formula	symmetry	functional	remark	result
MgCu2-type ZrZn2	-	PBEsol	-	unit-cell volume (Z = 8) 386.6 Å³; volume per atom 16.11 Å³
AgCrP2Se6	C2	LDA	-	unit-cell volume 440.5 Å³; number of formula units Z 2
AuSe	C2/m	optB88-vdW	-	unit-cell volume (Z = 4) 193.3 Å³
AsTe	C2/m	rVV10	-	unit-cell volume 680.5 Å³; number of atoms in the cell 24; volume per atom 28.35 Å³
NaSr4B3N6	Im-3m	LAK	-	unit-cell volume (28 atoms) 435.6 Å³; volume per atom 15.56 Å³
MnAu2Ag6	P-1	PBEsol	-	unit-cell volume (9 atoms) 148.2 Å³
TaNi6Sb	P4/mmm	PBEsol	-	unit-cell volume 97.66 Å³; number of atoms in the cell 8
ordered InAs0.5Sb0.5	P-4m2	PET-OMAD-S (machine-learned potential)	-	unit-cell volume 125.4 Å³; number of atoms in the cell 4
poitevinite (CuSO4·H2O)	-	r2SCAN	-	unit-cell volume (18 atoms) 177.3 Å³
Y2Ni2Al	Immm	r2SCAN	-	unit-cell volume (Z = 2) 186.9 Å³
6H-cadmium(II) iodide	P3m1	LDA	-	unit-cell volume 307.7 Å³; number of atoms in the cell 9
rutile-type iridium dioxide	-	LDA	-	unit-cell volume (Z = 2) 61.76 Å³
gallia	P-3m1	r2SCAN+rVV10	-	unit-cell volume 110.9 Å³; number of atoms in the cell 10; volume per atom 11.09 Å³
Ag5PO4F2	Amm2	SevenNet-l3i5+D3(BJ) (machine-learned potential)	-	unit-cell volume (Z = 2) 335.2 Å³; volume per atom 13.97 Å³
SrCu2Ga	R-3m	r2SCAN	-	unit-cell volume (hexagonal axes, Z = 3) 248.8 Å³; volume per atom 20.73 Å³
V4Al5	I4/mmm	PET-OMat-S (machine-learned potential)	-	unit-cell volume 260.3 Å³; number of formula units Z 2; volume per atom 14.46 Å³
stannite Cu2HgSiTe4	I-42m	vdW-DF-cx	-	unit-cell volume (16 atoms) 444.3 Å³; volume per atom 27.77 Å³
BaLaN	P4/nmm	MACE-MPA-0 (machine-learned potential)	doubtful: it relaxed to a cell whose proportions differ from the given one's by over 8%	unit-cell volume 207.5 Å³; number of atoms in the cell 6; volume per atom 34.59 Å³
rock-salt scandium mononitride	-	PBEsol	-	unit-cell volume 89.06 Å³; number of formula units Z 4
Zr2MoO7	P21/c	r2SCAN+rVV10	-	unit-cell volume 479.6 Å³; number of atoms in the cell 40
Ti2Sn3O10	Cmmm	rigid-ion Morse (force field)	-	unit-cell volume (Z = 4) 680.8 Å³; volume per atom 11.35 Å³
Al3SbAs2	P3m1	PBEsol	doubtful	unit-cell volume 149.6 Å³; number of formula units Z 1
K2PdClBr3	Amm2	MACE-MPA-0 (machine-learned potential)	-	unit-cell volume 499.3 Å³; number of formula units Z 2
MgIr2Se4	Fd-3m	r2SCAN	-	unit-cell volume (56 atoms) 1210 Å³; volume per atom 21.61 Å³